We ran HSEsol+SOC on rhombohedral CHfSeZr (R3m, no. 160) and found that its volume of the unit cell (hexagonal axes, 12 atoms) is 187.5 Å³. We ran DFT-r2SCAN on PtSc4Se2S (P2/m) and found that its unit cell volume is 159.8 Å³, its number of formula units Z is 1 and its volume per atom is 19.98 Å³. We ran DFT-PBE on Co (Fm-3m) and found that its cell volume is 43.58 Å³, its number of atoms in the cell is 4 and its volume per atom is 10.90 Å³. We ran r²SCAN+rVV10 on cubic K2Pb2Te3 (I213, no. 199) and found that its unit-cell volume is 990.1 Å³, its number of formula units Z is 4 and its volume per atom is 35.36 Å³. When rhombohedral HgSeTeZn (R3m, no. 160) is calculated with DFT-PBE, the cell volume (hexagonal axes, 12 atoms) is 360.7 Å³. When bcc Pd is calculated with PET-OMat-S (machine-learned potential), the cell volume is 30.79 Å³ and the number of atoms in the cell is 2. We ran r²SCAN+rVV10 on Y5BiTe5 (Cm) and found that its cell volume V (Z = 2) is 691.9 Å³. When KTaO3 (C2/c) is calculated with DFT-PBEsol, the cell volume (Z = 8) is 638.6 Å³.